First-principles data

1. SbAsTeSe2 [R3m], Te vacancy: hybrid DFT (HSE06) (remark: further charges may be stable) transition level above valence band (+2/+1) 0.48 eV, transition level below conduction band (+2/+1) 0.00 eV, transition level above valence band (+1/0) 0.48 eV, transition level below conduction band (+1/0) 0.00 eV